compound, theory, "electronic permittivity, as AMSET was given it"
rock-salt SrPo, perturbation theory (r2SCAN), 6.1